{"formula": "Si0.7Al0.22Zr0.08O0.87N0.68 glass", "xc": "r2SCAN+rVV10", "remark": "a learned potential made the glass", "electronic dielectric constant": 3.38, "zero-frequency dielectric constant": 8.46}
{"formula": "KGdSeS", "sg": "R3m", "xc": "r2SCAN+rVV10", "Curie–Weiss temperature [K]": -11}
{"formula": "PtNbTa", "sg": "No. 42", "xc": "r²SCAN", "plasma frequency [eV]": 5.84, "root-mean-square Fermi velocity [×10⁵ m/s]": 5.44, "ρ0 × λ [×10⁻¹⁶ Ω m²]": 8.23, "minimum plasma frequency [eV]": 4.98, "largest principal value of ωp [eV]": 7.13, "ρ × λ (best axis) [×10⁻¹⁶ Ω m²]": 5.26}
{"formula": "MoNb2Sb", "sg": "No. 40", "xc": "r²SCAN", "elastic stiffness C44 [GPa]": 131, "elastic stiffness C55 [GPa]": 89.5, "elastic stiffness C66 [GPa]": 90.6}
{"formula": "YGdO3", "sg": "No. 148", "case": "temperature: 300", "xc": "Boltzmann equation in PET-OMat, on a structure that the potential relaxed and DFT didn't", "mean phonon thermal conductivity κph at 300 K from the Peierls-Boltzmann equation with a learned interatomic potential [W m-1 K-1]": 7.75, "maximum directional lattice thermal conductivity κ_lat at T = 300 K (BTE with MLIP force constants) [W m-1 K-1]": 7.97, "lattice contribution to the thermal conductivity at 300 K, minimized over direction (Boltzmann equation, ML interatomic potential) [W m-1 K-1]": 7.30, "highest-to-lowest directional ratio of lattice thermal conductivity κl at 300 K obtained by solving the BTE with a machine learning potential (MLP)": 1.09, "directionally averaged lattice thermal conductivity κL of the isotopically pure crystal at 300 K from the phonon BTE with an ML potential [W m-1 K-1]": 7.79, "MLIP-predicted mean relative line width of the phonon modes at 300 K from the Peierls-Boltzmann equation [%]": 2.17}
{"formula": "SnInCu2Ni2", "sg": "No. 107", "xc": "MACE-MPA-0 (machine-learned potential)", "softest optical mode frequency at q = 0 (negative if unstable) [cm⁻¹]": 79.13}
{"formula": "CrVO4-type InPO4", "sg": "No. 63", "case": "wavelength: 193, thickness: 2000, diameter: 80, bias: 5, gap: HSE06, bands: semilocal", "xc": "AMSET (on r2SCAN's bands)", "photodiode electron mobility μn [cm²/(V s)]": 49.1, "mobility μp of holes in the photodiode material [cm²/(V s)]": 5.8}
{"formula": "IrFe6Si", "sg": "No. 123", "xc": "r²SCAN", "μ_0M_s [T]": 2.01, "spin polarisation at the Fermi level [%]": -46}
{"formula": "MgAs4(101) (P41212) on TiO2(100) (P42/mnm)", "xc": "r2SCAN+rVV10", "work of separation per unit area [J/m²]": 0.604, "shortest interatomic distance across the interface [Å]": 1.93, "interface dipole [eV]": -0.845}
{"formula": "RhPt6Al", "sg": "P4/mmm", "xc": "r²SCAN", "formation energy per atom [eV/atom]": -0.34}
{"formula": "PuRhInO6", "sg": "No. 163", "xc": "r2SCAN+U", "convex hull distance ΔE_hull [meV per atom]": 151, "crystal density [g/cc]": 8.29}
{"formula": "Zn4S2SeTe", "sg": "No. 156", "case": "iodine atom occupying a tellurium lattice site (site 1 of 2), site fraction 1/8", "xc": "GGA-PBEsol", "energy of substitution [eV]": 0.76}